Computed values

beta-sodium azide; DFT (PBEsol); static dielectric constant κ 5.0; vs experimental value: static permittivity = 6.4